Compound	Symmetry	Method	Result
Hf5Fe4Al	P4/mmm	PET-OMat-S (machine-learned potential)	unit cell volume (10 atoms) 161.3 Å³; volume per atom 16.13 Å³
WCrP4	Cm	DFT (PBE)	unit cell volume (Z = 2) 167.3 Å³
orthorhombic GaAlAsSb	Pmc2₁	DFT (PBEsol)	volume of the conventional unit cell (8 atoms) 206.3 Å³
monoclinic Mn₂VSbO₆	P2₁/c	r2SCAN+U	unit cell volume (20 atoms) 216.6 Å³
tetragonal AuCuBi	P4/nmm	DFT (PBEsol)	volume of the unit cell (6 atoms) 116.7 Å³; volume per atom 19.46 Å³
YRhGe	Pnma	MACE-MPA-0 (machine-learned potential)	volume of the conventional unit cell 229.0 Å³; number of formula units Z 4
beta-Cu₂P₂O₇	C2/m	DFT (PBE)	unit cell volume (Z = 2) 259.8 Å³
orthorhombic Sc₂Zr	Cmcm	r2SCAN meta-GGA	conventional cell volume (12 atoms) 290.0 Å³
delafossite ScAgO₂	-	DFT (PBEsol)	cell volume V (hexagonal axes, 12 atoms) 162.9 Å³
YMgAg	P-62m	DFT (PBE)	conventional cell volume 213.7 Å³; number of atoms in the cell 9
Cu3CrSe4	P-43m	r2SCAN meta-GGA	unit cell volume 175.2 Å³; number of atoms in the cell 8
NiCuAl2	Fm-3m	r2SCAN+rVV10	cell volume V 194.7 Å³; number of atoms in the cell 16
tetragonal SnGeO₂	P4/nmm	DFT-LDA	cell volume 121.4 Å³; number of formula units Z 2
orthorhombic Sr₂ZrGeO₆	Ima2	r2SCAN meta-GGA	volume of the conventional unit cell 523.2 Å³; number of atoms in the cell 40; volume per atom 13.08 Å³
cubic LiTaRuPb	F4̄3m	PET-MAD-S 1.6+D3(BJ) (machine-learned potential)	volume of the unit cell 253.6 Å³; number of atoms in the cell 16
YbOsSi2	Cmcm	r2SCAN meta-GGA	cell volume 284.5 Å³; number of atoms in the cell 16